Simulation summary

Q: What does DFT-r2SCAN give for K2PdH3Cl in Amm2?
A: The cell volume is 266.4 Å³ and the number of formula units Z is 2.

Task: estimate the MACE-MPA-0 (machine-learned potential) result for orthorhombic FeS2.
Answer: cell volume 80.06 Å³ and number of atoms in the cell 6

Task: estimate the DFT-r2SCAN result for NaLiSb2Se4 in R-3m.
Answer: cell volume (hexagonal axes, 24 atoms) 588.7 Å³

Task: estimate the DFT-PBEsol result for TiRh in Pmma.
Answer: cell volume 173.2 Å³ and number of formula units Z 6